Calculated properties

TiPtCoAl (P4mm)
functional: PET-OMat-S (machine-learned potential)
remark: without LO-TO splitting
highest zone-center phonon frequency: 348 cm⁻¹

PtTe2 (P-3m1)
functional: PBEsol
remark: without LO-TO splitting
highest zone-center phonon frequency: 170 cm⁻¹